Computed values

Task: estimate the HSE06+D3(BJ) result for TaPt2S5Te (space group Cm).
Answer: unit-cell volume 340.8 Å³ and number of formula units Z 2

Q: What does PET-OMat-S (machine-learned potential) give for alpha-Sn (space group Fd-3m)?
A: The unit-cell volume (8 atoms) is 294.7 Å³.

Q: What does DFT (PBEsol) give for PbSnHfZrO6 (space group F-43m)?
A: The unit-cell volume (Z = 4) is 559.0 Å³.

Task: estimate the r2SCAN meta-GGA result for V4W3Cr (space group P4/mmm).
Answer: unit-cell volume (Z = 1) 111.2 Å³ and volume per atom 13.90 Å³

Task: estimate the revPBE result for hexagonal Ni2In (space group P63/mmc).
Answer: unit-cell volume (Z = 2) 86.19 Å³ and volume per atom 14.37 Å³

Q: What does DFT (PBEsol) give for Ca4Pd4AsP3 (space group Fmm2)?
A: The unit-cell volume is 947.3 Å³ and the number of formula units Z is 4.

Q: What does r2SCAN meta-GGA give for Mn3Ir (space group P63/mmc)?
A: The unit-cell volume is 91.16 Å³, the number of formula units Z is 2 and the volume per atom is 11.39 Å³.

Q: What does DFT-LDA give for L12 MnNi3 (space group Pm-3m)?
A: The unit-cell volume (4 atoms) is 41.29 Å³.

Q: What does r2SCAN meta-GGA give for PdCuGa2 intermetallic (space group P4/mmm)?
A: The unit-cell volume is 55.86 Å³, the number of atoms in the cell is 4 and the volume per atom is 13.96 Å³.

Task: estimate the r2SCAN meta-GGA result for BaCaPd2Al4 intermetallic (space group Amm2).
Answer: unit-cell volume 361.7 Å³ and number of formula units Z 2

Q: What does PBEsol+SOC give for cesium strontium hydride (Cs2SrH4) (space group I4/mmm)?
A: The unit-cell volume (Z = 2) is 350.1 Å³.

Task: estimate the r2SCAN meta-GGA result for molybdenum phosphide (Mo3P4) (space group P-6m2).
Answer: unit-cell volume 106.4 Å³ and number of formula units Z 1

Q: What does r2SCAN+rVV10 give for plutonium selenide (Pu2Se3) (space group Pnma)?
A: The unit-cell volume is 512.0 Å³ and the number of atoms in the cell is 20.

Q: What does GAM give for strontium nickel germanide (SrNi2Ge) (space group P6_3/mmc)?
A: The unit-cell volume (8 atoms) is 158.6 Å³ and the volume per atom is 19.83 Å³.

Q: What does r2SCAN meta-GGA give for AuPH (space group R-3m)?
A: The unit-cell volume (hexagonal axes) is 1340 Å³, the number of atoms in the cell is 54 and the volume per atom is 24.82 Å³.

Task: estimate the PET-OMAD-S (machine-learned potential) result for cesium platinum sulfide (Cs2PtS2) (space group Immm).
Answer: unit-cell volume 278.8 Å³ and number of atoms in the cell 10

Task: estimate the DFT (PBEsol) result for phenakite-type Li2BeF4.
Answer: unit-cell volume (hexagonal axes, Z = 18) 1371 Å³ and volume per atom 10.88 Å³

Q: What does PW91 give for zirconium tungsten cobalt silicide (Zr3WCo2Si3) (space group Amm2)?
A: The unit-cell volume (Z = 2) is 280.9 Å³.

Q: What does PET-OMat-S (machine-learned potential) give for WPt2Cu intermetallic (space group Pmmm)?
A: The unit-cell volume (Z = 1) is 58.88 Å³.

Q: What does r2SCAN+D3(BJ)-ATM give for RhPtZnGa (space group Pmmm)?
A: The unit-cell volume is 55.16 Å³, the number of formula units Z is 1 and the volume per atom is 13.79 Å³.

Task: estimate the PET-OMat-S (machine-learned potential) result for Co2Fe2PtNi3 (space group I4mm).
Answer: unit-cell volume (Z = 2) 187.5 Å³ and volume per atom 11.72 Å³

Q: What does r2SCAN meta-GGA give for V4Mo3Co intermetallic (space group P4/mmm)?
A: The unit-cell volume (8 atoms) is 110.6 Å³.

Task: estimate the DFT (PBEsol) result for potassium antimonide (K4Sb3) (space group Cmcm).
Answer: unit-cell volume 1097 Å³ and number of formula units Z 4

Task: estimate the r2SCAN meta-GGA result for MgScAlO4 (space group R3m).
Answer: unit-cell volume (hexagonal axes, 21 atoms) 225.8 Å³